DFT results

1. Ti₃GeN₂ (P6₃/mmc): DFT-PBEsol unit-cell volume 136.5 Å³, number of atoms in the cell 12, volume per atom 11.38 Å³
2. Hf₂ZrS₆ (P3̄m1): optB88-vdW unit cell volume (9 atoms) 198.5 Å³
3. AlSiPo (R-3m): r2SCAN+rVV10 unit-cell volume (hexagonal axes, Z = 6) 513.2 Å³
4. FeTiO3 (P1): r2SCAN+U+rVV10 unit cell volume 421.2 Å³, number of atoms in the cell 40, volume per atom 10.53 Å³
5. CuAuSn (I4/mmm): AM05 unit cell volume (12 atoms) 212.2 Å³
6. baria (P6₃/m): PBEsol+D3(BJ) unit cell volume 358.6 Å³, number of atoms in the cell 12
7. BaAg4S3 (R-3m): r2SCAN+rVV10 unit cell volume (hexagonal axes, 24 atoms) 529.2 Å³
8. TiSn₂O₄ (P4₂/mbc): DFT-r2SCAN volume of the unit cell (Z = 4) 431.2 Å³
9. Fe₂CoNi₃ (P2/m): DFT-r2SCAN volume of the conventional unit cell 66.07 Å³, number of atoms in the cell 6
10. TaWRuNi5 (Amm2): DFT-HSE06 conventional cell volume (Z = 2) 194.3 Å³, volume per atom 12.15 Å³
11. Pb₂Sn₂STe₃ (P4/mmm): PET-OMAD-S (machine-learned potential) unit cell volume (8 atoms) 244.3 Å³
12. In₂Ti₃Cl₈ (R3m): r2SCAN+rVV10 cell volume (hexagonal axes, 39 atoms) 959.0 Å³